Simulation summary

Q: What does r²SCAN give for In5AlP3Sb3 (space group Amm2)?
A: The unit-cell volume is 582.1 Å³ and the number of formula units Z is 2.

Task: estimate the PBEsol result for orthorhombic Ba₃Au (space group Cmcm, No. 63).
Answer: unit cell volume 712.5 Å³, number of formula units Z 4 and volume per atom 44.53 Å³

Task: estimate the SevenNet-0 (machine-learned potential) result for trigonal Ag₅Cu₄ (space group P3̄m1, No. 164).
Answer: volume of the conventional unit cell 140.2 Å³ and number of formula units Z 1

Q: What does r²SCAN give for cubic perovskite RbHgF₃?
A: The unit-cell volume (5 atoms) is 94.30 Å³.

Task: estimate the r²SCAN result for rhombohedral Ba₂SrCaZr₂Nb₂O₁₂ (space group R3̄, No. 148).
Answer: unit cell volume (hexagonal axes) 1724 Å³ and number of formula units Z 6

Task: estimate the r2SCAN+U result for tetragonal Cs₄Tl₃Fe₂F₁₁ (space group I4/mmm, No. 139).
Answer: unit cell volume (Z = 2) 822.8 Å³

Task: estimate the r²SCAN result for cubic Ti₅Os₈Ge₃ (space group Pm3̄m, No. 221).
Answer: volume of the conventional unit cell 227.7 Å³ and number of atoms in the cell 16

Task: estimate the HSE06 result for monoclinic CuNiAgIn₂ (space group Cm, No. 8).
Answer: unit cell volume (Z = 2) 177.0 Å³

Task: estimate the PBE+D3(BJ) result for monoclinic Tl₃Ga₃Se₅Te (space group Cm, No. 8).
Answer: volume of the conventional unit cell (24 atoms) 682.8 Å³

Q: What does PET-OMAD-S (machine-learned potential) give for tetragonal Cu₂GaAlSe₄ (space group I4̄, No. 82)?
A: The cell volume V is 342.2 Å³ and the number of formula units Z is 2.

Q: What does SevenNet-l3i5 (machine-learned potential) give for CaS2O7 (space group P-1)?
A: The conventional cell volume is 349.4 Å³, the number of atoms in the cell is 20 and the volume per atom is 17.47 Å³.

Task: estimate the PBEsol result for Y2ScAl5N8 (space group P1).
Answer: unit cell volume 167.6 Å³, number of atoms in the cell 16 and volume per atom 10.48 Å³

Q: What does TPSS give for hexagonal close-packed tantalum?
A: The unit cell volume (2 atoms) is 36.82 Å³ and the volume per atom is 18.41 Å³.

Task: estimate the PBEsol result for orthorhombic ScInN₂ (space group Pmn2₁, No. 31).
Answer: volume of the unit cell 118.3 Å³ and number of formula units Z 2

Q: What does GAM give for PbSiP2 (space group I-42d)?
A: The cell volume V is 379.1 Å³ and the number of atoms in the cell is 16.

Q: What does HSE06 give for orthorhombic Tl₃TaO₄ (space group Pmn2₁, No. 31)?
A: The volume of the conventional unit cell (16 atoms) is 399.0 Å³.

Task: estimate the PBEsol result for monoclinic In₂Ga₂AsSb₂P (space group Pm, No. 6).
Answer: unit cell volume 219.9 Å³, number of formula units Z 1 and volume per atom 27.48 Å³

Task: estimate the PBE result for LaRhSi3 (space group I4mm).
Answer: unit cell volume 182.4 Å³, number of formula units Z 2 and volume per atom 18.24 Å³

Task: estimate the PBEsol result for trigonal ZrSi₃C₄ (space group P3m1, No. 156).
Answer: cell volume V (8 atoms) 94.28 Å³

Q: What does r²SCAN give for tetragonal LiSc₂CSn (space group P4/mmm, No. 123)?
A: The unit cell volume (5 atoms) is 87.53 Å³.

Task: estimate the HSE06 result for orthorhombic ScIn₃AlN₅ (space group Imm2, No. 44).
Answer: cell volume V 282.2 Å³, number of atoms in the cell 20 and volume per atom 14.11 Å³

Q: What does MACE-MPA-0 (machine-learned potential) give for cubic Na₃SbO₃ (space group I4̄3m, No. 217)?
A: The unit cell volume (56 atoms) is 890.0 Å³ and the volume per atom is 15.89 Å³.

Task: estimate the LDA result for orthorhombic CaSrCuO₃ (space group Imm2, No. 44).
Answer: unit cell volume (12 atoms) 153.9 Å³

Q: What does BLYP give for trigonal Al₃BiAsSb (space group P3m1, No. 156)?
A: The conventional cell volume (6 atoms) is 181.2 Å³.

Q: What does r²SCAN give for monoclinic Ni₂Pt₈Ga (space group C2/m, No. 12)?
A: The volume of the unit cell (Z = 2) is 318.8 Å³.

Q: What does r2SCANh give for CaSnSe2 (space group I41/amd)?
A: The volume of the unit cell is 430.6 Å³, the number of formula units Z is 4 and the volume per atom is 26.91 Å³.

Task: estimate the PBEsol result for GaBiO (space group R-3m).
Answer: unit cell volume (hexagonal axes) 322.8 Å³, number of atoms in the cell 18 and volume per atom 17.94 Å³

Q: What does LDA give for tetragonal MgScGe₂ (space group P4/mmm, No. 123)?
A: The unit cell volume is 69.71 Å³ and the number of formula units Z is 1.

Task: estimate the r2SCAN0 result for dreyerite (BVO).
Answer: volume of the conventional unit cell 337.2 Å³ and number of atoms in the cell 24

Q: What does r²SCAN give for Sn2OFBr (space group Cmme)?
A: The unit cell volume is 409.8 Å³ and the number of formula units Z is 4.

Q: What does r²SCAN give for cubic HfCo₃B (space group Pm3̄m, No. 221)?
A: The unit cell volume (Z = 1) is 56.65 Å³.

Task: estimate the LDA result for monoclinic Hg₈S₆TeSe (space group Pm, No. 6).
Answer: cell volume V (16 atoms) 419.0 Å³